DFT results

When C₁₅H₁₀Cl₂N₂O₂ (#2) is calculated with r2SCAN+rVV10, the hole effective mass m_h* at 2° to the [1−10] axis is 1.3 mₑ and the hole effective mass m_h* at 4° to the [111] axis is 43 mₑ.
We ran r²SCAN on Be1 Li2 O4 Ti1 (#82) and found that its in-plane (ab) hole effective mass is 4.4 mₑ and its effective hole mass along the crystallographic c axis is 5.3 mₑ.
When C11H13N5O5 (P1) is calculated with r2SCAN+rVV10, the hole mass 4° off the a-axis is 2.0 mₑ and the hole effective mass m_h* at 8° from [010] is 19 mₑ.
We ran r²SCAN on Au1 Ca2 Na3 O6 (#12) and found that its m* of holes at 3° from the c-axis is 2.0 mₑ, its hole effective mass at 3 degrees from the direction perpendicular to the bc plane is 3.1 mₑ and its hole effective mass along the b axis is 16 mₑ.
When Ag2 Ni1 S4 V1 (#111) is calculated with r²SCAN, the in-plane (ab) hole effective mass is 0.63 mₑ and the effective hole mass along the crystallographic c axis is 1.7 mₑ.
We ran r²SCAN on K2 Mg1 O4 Si1 (#29) and found that its effective hole mass along the crystallographic c axis is 8.2 mₑ, its hole effective mass along the a axis is 8.3 mₑ and its hole effective mass along the b axis is 36 mₑ.
When K1 Mo2 O8 Y1 (#164) is calculated with r²SCAN, the in-plane (ab) hole effective mass is 3.3 mₑ and the effective hole mass along the crystallographic c axis is 5.8 mₑ.
We ran r2SCAN+rVV10 on rhombohedral trimethylindium (C₃H₉In) and found that its in-plane (ab) hole effective mass is 5.9 mₑ and its effective hole mass along the crystallographic c axis is 48 mₑ.
When Cl4 H2 La1 Y1 (#187) is calculated with r2SCAN+rVV10, the in-plane (ab) hole effective mass is 3.3 mₑ.
When K2Ca4Si8O21 (P-1) is calculated with r²SCAN, the hole mass 13° off the a-axis is 7.6 mₑ and the hole effective mass m_h* at 7° from [010] is 31 mₑ.
When F6 Ta1 V1 (#166) is calculated with r2SCAN+U, the in-plane (ab) hole effective mass is 9.4 mₑ.
We ran r2SCAN+rVV10 on LiOH·H2O (C2/m) and found that its hole effective mass at 19 degrees from the direction perpendicular to the bc plane is 2.9 mₑ, its hole effective mass along the b axis is 3.4 mₑ and its m* of holes at 19° from the c-axis is 21 mₑ.